Simulation summary

We ran r²SCAN on Pb2(SeO4)F2 in C2/c and found that its volume of the conventional unit cell (Z = 4) is 546.5 Å³.
When Ca2LaInSe3S in Pm is calculated with r²SCAN, the conventional cell volume (Z = 1) is 222.7 Å³ and the volume per atom is 27.84 Å³.